La4NiSb5 (lanthanum nickel antimonide) [P-4m2, #115] was studied in r2SCAN+rVV10, where its volume of the unit cell equals 609.0 Å³ and its number of atoms in the cell equals 20.
Within PBEsol, AlBP2 [P-4m2, #115] is found to have a volume of the unit cell (Z = 1) of 62.82 Å³.
Within PBEsol, ZrCd intermetallic [P4/nmm, #129] is found to have a volume of the unit cell of 84.48 Å³ and a number of atoms in the cell of 4.
Within PBE, RbLaO2 (rubidium lanthanum oxide) [R-3m, #166] is found to have a volume of the unit cell (hexagonal axes, Z = 3) of 241.9 Å³.
CaMgBiI (calcium magnesium bismuth iodide) [R-3m, #166] was studied in HSE06+D3, where its volume of the unit cell (hexagonal axes) equals 831.8 Å³ and its number of atoms in the cell equals 24.
Zr [Fm-3m, #225] was studied in LDA, where its volume of the unit cell equals 86.47 Å³ and its number of atoms in the cell equals 4.
SnHfSe2Te2 [P-3m1, #164] was studied in r2SCAN+rVV10, where its volume of the unit cell (6 atoms) equals 175.0 Å³.
Within r2SCAN+SOC, LaZn2Ge2 (lanthanum zinc germanide) [P-3m1, #164] is found to have a volume of the unit cell (Z = 1) of 109.7 Å³.
Within GFN1-xTB (tight binding), Mo2SSe3 [P3m1, #156] (remark: doubtful: it relaxed to a cell whose proportions differ from the given one's by over 8%) is found to have a volume of the unit cell of 117.6 Å³ and a number of formula units Z of 1.
Within EAM (force field), TiCuAl5 [P4/mmm] (remark: doubtful: it relaxed to a cell whose proportions differ from the given one's by over 8%) is found to have a volume of the unit cell of 121.9 Å³ and a number of atoms in the cell of 7.
Within r2SCAN, La2In8Ga intermetallic [P4/mmm, #123] is found to have a volume of the unit cell (11 atoms) of 293.3 Å³.
Within OFR2, Ca2RhCuGa intermetallic [Imm2, #44] is found to have a volume of the unit cell of 200.7 Å³ and a number of atoms in the cell of 10.
AgCo2Al3 [P4/mmm] was studied in LDA, where its volume of the unit cell (6 atoms) equals 74.89 Å³.
GaIn4AsP4 [R3m, #160] was studied in PET-OMat-S (machine-learned potential), where its volume of the unit cell (hexagonal axes) equals 778.3 Å³ and its number of formula units Z equals 3.
SbScSe2Te [Cm, #8] was studied in SevenNet-l3i5+D3(BJ) (machine-learned potential), where its volume of the unit cell equals 536.7 Å³ and its number of atoms in the cell equals 20.
Within r2SCAN+rVV10, Ca2YF7 (calcium yttrium fluoride) [I4/mmm, #139] is found to have a volume of the unit cell of 240.2 Å³, a number of formula units Z of 2 and a volume per atom of 12.01 Å³.